Calculated properties

Crystal	Symmetry	Case	Theory	Remark	Calculated band gap Eg [eV]	experimental value
M-niobia	I4/mmm	-	HSE06 hybrid DFT	-	2.86	Nb2O5 (amorphous): band gap = 3.4 eV
FGaO4Se	C2/c	-	G0W0 with spin-orbit coupling	-	6.47	-
Ag2HfRb2Te4	C2/m	under biaxial strain of +2% in the (001) plane	SCAN	doubtful: the gap is so narrow that the bands may be crossed or inverted	0.11	-
CaPZr	P4/nmm	-	r2SCAN+rVV10	-	0.00	-
C18H20N4O8	P-1	-	HSE06 hybrid DFT	-	3.01	-
As4GaIn4Sb	I-4m2	under biaxial strain of -0.75% in the (001) plane	HSE06 hybrid DFT	-	0.23	-
AuBiK2	Cmcm	-	HSE06 hybrid DFT	-	1.45	-
GeLaZn	P63/mmc	constrained to the CaZnGe lattice	HSE06 hybrid DFT	-	0.00	-
iron(III) phosphate	Pbca	-	HSE06 hybrid DFT	-	4.26	-
Ge3STe5	P3m1	constrained to the Zr3STe5 lattice	HSE06 hybrid DFT	-	0.00	-
Mo4Nb	I4/m	-	DFT (PBEsol)	-	0.00	-
AsFr2Li	Cmcm	-	HSE06 hybrid DFT	-	0.93	-
PtSi2O4	P21/c	-1% uniaxial strain along [100]	DFT-LDA	-	0.54	-
AgAuIn2Zr8	C2/m	(001) plane strained biaxially by +3%, remaining dimensions unchanged	HSE06 hybrid DFT	-	0.00	-
titanium nitrate	P21/c	-	an optimally tuned hybrid	-	6.54	-
CdBeTe2	I-42d	-	HSE06 hybrid DFT	-	2.73	-